Simulation summary

crystal  symmetry  method  result
In5C3N  P63mc  PBEsol  unit cell volume (18 atoms) 297.0 Å³
calcium magnesium carbide Ca<sub>3</sub>MgC<sub>8</sub>  #71  PET-OMAD-S (machine-learned potential)  unit cell volume (Z = 2) 379.4 Å³; volume per atom 15.81 Å³